Computed values

Task: estimate the DFT (r2SCAN) result for ZnMnGa4S8 [C2, #5].
Answer: S_vib at 50 K 39 J/(mol K), S_vib at 100 K 123 J/(mol K), S_vib at 200 K 279 J/(mol K), S_vib at 298 K 396 J/(mol K), S_vib at 600 K 626 J/(mol K) and S_vib at 1000 K 801 J/(mol K)

Q: What does PBEsol+DMFT give for the (100) surface of LaNi2GeN [Cmcm] (3.7 Å film)?
A: The γ_el is 11.395 mJ/(mol K²).

Q: What does PBEsol+DMFT give for W2Mo2CrN5 [P3m1]?
A: The γ_el is 34.23 mJ/(mol K²).

Q: What does DFT (r2SCAN) give for SrCa6Mg6 [Immm, #71]?
A: The E_hull is 54 meV/atom, the crystal binding energy relative to isolated atoms is 1.93 eV atom⁻¹, the electronic density of states at the Fermi level N(E_F) is 0.80 per eV per atom, the bare linear specific-heat coefficient γ_b is 24.7 mJ/(mol K²) and the volumetric mass density is 1.79 g/cc.

Q: What does r2SCAN with the coupling to phonons give for Nb2AlC MAX phase [P63/mmc, #194]?
A: The γ (r2SCAN) is 4.95 mJ/(mol K²).
Experimentally, it has a Sommerfeld coefficient of 6 mJ/(mol K²) (MAX phase, low-temperature heat capacity).

Q: What does r2SCAN+U give for Mn3TiO8 [P63mc, #186]?
A: The C_V at 50 K is 12 J/(mol K), the C_V at 100 K is 53 J/(mol K), the C_V at 200 K is 148 J/(mol K), the C_V at 298 K is 208 J/(mol K), the C_V at 600 K is 271 J/(mol K) and the C_V at 1000 K is 289 J/(mol K).

Q: What does DFT (r2SCAN) give for Sc6Fe2Ga [Immm, #71]?
A: The E_hull is 54 meV/atom, the crystal binding energy relative to isolated atoms is 4.22 eV atom⁻¹, the electronic density of states at the Fermi level N(E_F) is 0.78 per eV per atom, the bare linear specific-heat coefficient γ_b is 16.56 mJ/(mol K²) and the volumetric mass density is 4.14 g/cc.

Q: What does r2SCAN+rVV10 give for Ba2In2As3 [C2/m]?
A: The E_hull is 76 meV/atom, the crystal binding energy relative to isolated atoms is 3.61 eV atom⁻¹, the electronic density of states at the Fermi level N(E_F) is 0.07 per eV per atom, the bare linear specific-heat coefficient γ_b is 1.19 mJ/(mol K²) and the volumetric mass density is 5.70 g/cc.

Q: What does DFT (r2SCAN) give for Cu4ZnFeGe2S8 [Amm2, #38]?
A: The S_vib at 50 K is 50 J/(mol K), the S_vib at 100 K is 152 J/(mol K), the S_vib at 200 K is 338 J/(mol K), the S_vib at 298 K is 474 J/(mol K), the S_vib at 600 K is 738 J/(mol K) and the S_vib at 1000 K is 938 J/(mol K).

Task: estimate the DFT (r2SCAN) result for Mn3P2 [P-4m2, #115].
Answer: E_hull 0.0 meV/atom, crystal binding energy relative to isolated atoms 3.88 eV atom⁻¹, electronic density of states at the Fermi level N(E_F) 0.21 per eV per atom, bare linear specific-heat coefficient γ_b 2.45 mJ/(mol K²) and volumetric mass density 5.02 g/cc
Measurements on Mn3P2 (phase not stated) find a density of 5.12 g/cm³ (291 K).

Task: estimate the DFT (r2SCAN) result for V2FeSi2 [C2/m, #12].
Answer: E_hull 162 meV/atom, crystal binding energy relative to isolated atoms 5.01 eV atom⁻¹, electronic density of states at the Fermi level N(E_F) 0.40 per eV per atom, bare linear specific-heat coefficient γ_b 4.75 mJ/(mol K²) and volumetric mass density 5.54 g/cc

Q: What does DFT (r2SCAN) give for Mg3AuZn8 [R3m, #160]?
A: The E_hull is 33 meV/atom, the crystal binding energy relative to isolated atoms is 1.86 eV atom⁻¹, the electronic density of states at the Fermi level N(E_F) is 0.24 per eV per atom, the bare linear specific-heat coefficient γ_b is 6.7 mJ/(mol K²), the volumetric mass density is 7.03 g/cc and the spin-orbit-corrected formation energy per atom is -0.163 eV atom⁻¹.